DFT results

Calculations on Cs₃InGa₈ in I4̄m2, no. 119 with r2SCAN yield a volume of 27 Å³/atom. With r2SCAN with HSE06 band edges, we obtain for interstitial H in AgPS in Pnma (in the growth that favours it most) a formation energy with the Fermi level at midgap of 1.53 eV. Calculations on La6P3SeS2 in C2/m with r2SCAN+rVV10 yield a distance between the nearest lanthanum and phosphorus atoms of 2.94 Å, a distance between the nearest lanthanum and sulfur atoms of 3.01 Å and a distance between the nearest lanthanum and selenium atoms of 3.06 Å. Calculations on CsCo2PdCl8 in R-3 with r2SCAN+U+rVV10 yield an electron effective mass mn* (density of states) of 4.7 m_e, an effective DOS Nc (T = 300 K) of 2.6e+20 per cm³, a ΔE to next CB (same spin) of 2.21 eV, a separation between Ec↑ and Ec↓ of 0.34 eV, an effective mass (holes) of 2.9 m_e and a DOS effective mass m*_DOS (holes) of 1.8 m_e. With RPA@r2SCAN, we obtain for NiAs-type ZrTe a ΔHf of -1.0 eV per atom. Calculations on Li₉Mg₂CoO₃ in P3̄m1, no. 164 with HSE06 yield a calculated VBM–CBM gap of 0.0 eV. With r2SCAN + SOC, we obtain for Ag₂SiS₃ in C2/c, no. 15 a spin splitting of the valence band of 0.00 meV, a spin-splitting coefficient αVB of 0.00 eV Å, a CB spin splitting of 0.00 meV and a CB spin-splitting coefficient α of 0.00 eV Å. With r2SCAN, we obtain for La2MgZnS5 in Cmc21 an electron occupation of the 5d subshell per lanthanum atom of 1.8, an electron occupation of the 4f subshell per lanthanum atom of 0.2, an occupied La 4f band centre relative to the VBM of -1.68 eV, an electron occupation of the 3d subshell per zinc atom of 10, an occupied Zn 3d band centre relative to the VBM of -6.25 eV and an electron occupation of the 3p subshell per sulfur atom of 5.0. With r2SCAN+rVV10, we obtain for a SbI₃ (101̄1) (R3̄)/IrF₃ (101̄4) (R3̄c) stack an interface separation energy of 1.38 J/m^2, a shortest interatomic distance across the interface of 2.44 Å and a dipole potential step across the interface of -2.04 eV. With PET-MAD-S 1.6+D3(BJ) (machine-learned potential), we obtain for Sc4In2YN7 in R3m an elastic stiffness coefficient c44 of 110.8 GPa, an isotropic Poisson ratio (VRH) of 0.223, a vL (polycrystal) of 7.807 km/s, a polycrystalline shear wave velocity of 4.661 km/s and a θD^el of 671.7 K. Calculations on the calcium–zinc complex (CaGa–ZnGa) in wurtzite GaN with HSE06 (remark: the host may rearrange around Ca_Ga–Zn_Ga(+1)) yield a pair binding energy for Ca_Ga⁺ + Zn_Ga⁰ → (Ca_Ga-Zn_Ga)⁺ (positive = bound) of 0.93 eV. With r2SCAN+rVV10, we obtain for P63/mmc Hf(0001) on P-3m1 HfS2(0001) (remark: this method failed a lab check: work of separation) an interface separation energy of 1.93 J/m^2. With r2SCAN+rVV10 and r2SCAN, we obtain for Cs₃SbO₃ in P2₁3, no. 198 a 11 component of the elastic stiffness tensor in Voigt notation of 28.3 GPa, a 12 component of the elastic stiffness tensor in Voigt notation of 19.8 GPa and a 44 component of the elastic stiffness tensor in Voigt notation of 12.5 GPa. With r2SCAN, we obtain for CaNi₆Cu₆ in Immm, no. 71 an EFG Vzz (Ca) of -0.21 ×10²¹ V/m², a calcium electric field gradient (EFG) asymmetry parameter of 0.00, a size of the Ca NMR quadrupolar coupling CQ of 0.208 MHz and a position of the highest-frequency peak in the calcium NQR spectrum of 0.045 MHz. Calculations on MnFeAl₄ in P4/mmm, no. 123 with r2SCAN yield a D(EF) of 0.21 per eV per atom. With r2SCAN, we obtain for CrB₄ in Pnnm, no. 58 an axial strain εa (%) at a volume strain of 1% of 0.37, a percent change in lattice parameter b per 1% change in volume of 0.22 and a linear strain along c (%) per 1% increase in volume of 0.41. With r2SCAN+rVV10, we obtain for CsRbAs₂S₄ in C2, no. 5 an E_above_hull of 60 meV per atom, a cohesion energy of 3.25 eV per atom and a ρ_calc of 3.19 g/cm³. With r2SCAN, we obtain for ZrAu₉ in C2/m, no. 12 a N_4d(EF) of Zr in states/(eV·Zr atom) of 1.07 and a N_5d(EF) of Au in states/(eV·Au atom) of 0.091. Calculations on Y₃C₂ in R3̄c, no. 167 with r2SCAN yield a magnetization of 0.094 T and a degree of spin polarisation at the Fermi energy of 26 %. With r2SCAN+rVV10, we obtain for a Cs₂AgBiBr₆(110) slab in Fm3̄m, no. 225 (a half layer of Br termination above Cs₂AgBiBr₂) a vertical relaxation of surface bromine (negative towards the centre of the slab) of -0.04 Å. Calculations on arsenic-site oxygen (OAs) in chalcopyrite CdSiAs₂ (in the growth limit that most favours this defect) with r2SCAN with HSE06 band edges yield a formation energy with the Fermi level at midgap of 2.28 eV. With r2SCAN, we obtain for Pd₈B in Fm3̄m, no. 225 a volume of 14 Å³/atom. With r2SCAN + SOC, we obtain for Li₄BeBr₆ in Cc, no. 9 a spin splitting of the valence band of 0.00 meV and a CB spin splitting of 0.00 meV. With HSE06, we obtain for an oxygen interstitial (Oᵢ) in A-La₂O₃ (remark: the host may rearrange around O_i(+2); shallow levels aren't counted) a highest thermodynamically stable charge state of 2 e. With PET-OMat-S (machine-learned potential), we obtain for the neutral tellurium vacancy (VTe) (site 1 of 3) in MgHg₃Te₄ in Pmn2₁, no. 31 (32-atom simulation cell, with respect to the elemental phases) a defect formation enthalpy ΔHf of 1.3 eV. With r2SCANh, we obtain for LuAl3C3 in P63/mmc a volume of 12 Å³/atom. With r2SCAN, we obtain for Hf₄C₃P in R3̄m, no. 166 a mean imaginary dielectric constant ε₂ due to interband transitions at wavelengths of 800 to 2500 nm of 14. Calculations on barium-site lanthanum (LaBa) in BaSiN₂ in Cmce, no. 64 with r2SCAN with HSE06 band edges (remark: further charges may be stable) yield a no. of unpaired e⁻ (charge +1) of 0.00 and a no. of unpaired e⁻ (charge 0) of 1. With r2SCAN+rVV10, we obtain for Rb₂SrBe₂H₈ in R3̄m, no. 166 a valence-band separation Ev1 − Ev2 of 0.40 eV. Calculations on BaPd₂S₄ in P2₁/m, no. 11 with r2SCAN yield an rms displacement of Ba along the a axis at 298 K of 0.114 Å, an rms displacement of Ba along the b axis at 298 K of 0.124 Å, a root-mean-square displacement of barium along the c axis at 298 K of 0.107 Å, an rms displacement of Pd along the a axis at 298 K of 0.086 Å, an rms displacement of Pd along the b axis at 298 K of 0.086 Å and a root-mean-square displacement of palladium along the c axis at 298 K of 0.100 Å. Calculations on VCu₅ in Cmmm, no. 65 with MACE-MPA-0 (machine-learned potential) yield a GH of 49.46 GPa, a VRH Young's modulus of 131.5 GPa, an isotropic Poisson ratio (VRH) of 0.329, a vL (polycrystal) of 4.879 km/s, a polycrystalline shear wave velocity of 2.464 km/s and a θD^el of 354.1 K. With PBEsol, we obtain for RuCu₂Ag in F4̄3m, no. 216 an average DOS within approximately ±0.2 eV of the Fermi level of 1.232 states/eV per atom, a Fermi velocity averaged over the Fermi surface of 1.576 10⁵ m/s, an electron spin polarization in an energy window around EF of -67.98 % and a maximum local spin moment of 1.155 μB.